First-principles data

- rock-salt CaO (space group Fm-3m), -1.6% uniaxial strain along [111]: PBEsol hole mass (harmonic mean over directions) 0.822 m_e, energy relative to the unstrained cell 2.167 meV/atom, uniaxial stress, positive in tension -2.953 GPa
- rock salt NaBr (space group Fm-3m, #225), -1% biaxial strain in the (110) plane: WC hole mass (harmonic mean over directions) 1.040 m_e
- trigonal BaAlGeH (space group P3m1, #156), +2% biaxial strain in the (0001) plane: r²SCAN hole mass (harmonic mean over directions) 0.682 m_e, energy relative to the unstrained cell 7.054 meV/atom, mean in-plane stress, positive in tension 2.590 GPa
- tetragonal AlBN2 (space group P-4m2, #115), -2% biaxial strain in the (100) plane: r²SCAN (remark: doubtful) hole mass (harmonic mean over directions) 0.751 m_e
- GaAlN2 (space group P3m1), on the lattice of InAlN2: PBE hole mass (harmonic mean over directions) 0.471 m_e
- Cs3LiF4 (space group Pm-3m): PBE (remark: doubtful) hole mass (harmonic mean over directions) 1.817 m_e
- rutile GeO2 (space group P42/mnm), at 12 GPa: PBE hole mass (harmonic mean over directions) 1.271 m_e
- tetragonal ordered In0.2Sc0.8N (space group I4/m, #87): PBEsol hole mass (harmonic mean over directions) 0.439 m_e, shear modulus (Hill average) 142.1 GPa, Young's modulus (Hill average) 346.3 GPa, elastic constant C11 379.7 GPa, elastic constant C12 113.0 GPa
- monoclinic MgCd2ZnS4 (space group Pm, #6), +2.4% biaxial strain in the (001) plane, other dimensions held: LDA hole mass (harmonic mean over directions) 0.419 m_e, energy relative to the unstrained cell 12.35 meV/atom, mean in-plane stress, positive in tension 3.566 GPa
- tetragonal CaZnO2 (space group I41/amd, #141): PBEsol (remark: doubtful) hole mass (harmonic mean over directions) 1.125 m_e
- tetragonal ordered CdS0.5Se0.5 (space group P-4m2, #115), +2% uniaxial strain along [001], other dimensions held: WC hole mass (harmonic mean over directions) 0.182 m_e
- CdTe, +3% uniaxial strain along [001]: r²SCAN hole mass (harmonic mean over directions) 0.202 m_e, energy relative to the unstrained cell 2.450 meV/atom, uniaxial stress, positive in tension 0.776 GPa; vs measured: unstrained CdTe (zincblende, F-43m): hole mass = 0.63 m_e (300 K)
- Na4Br3Cl (space group Pm-3m): PBEsol hole mass (harmonic mean over directions) 1.010 m_e, shear modulus (Hill average) 12.90 GPa, Young's modulus (Hill average) 32.55 GPa, energy of mixing from NaCl and NaBr in the Fm-3m structure 8.378 meV/atom, Poisson's ratio (Hill average) 0.262, longitudinal speed of sound in a polycrystal 3.617 km/s
- rock salt NaF, at 4.5 GPa: PBEsol hole mass (harmonic mean over directions) 2.213 m_e
- monoclinic ordered Hf0.5Ti0.5O2 (space group P21/c, #14): WC hole mass (harmonic mean over directions) 2.524 m_e
- tetragonal ordered In0.5Al0.5P (space group P-4m2, #115), +2.4% biaxial strain in the (100) plane, other dimensions held: GLLB-SC hole mass (harmonic mean over directions) 0.292 m_e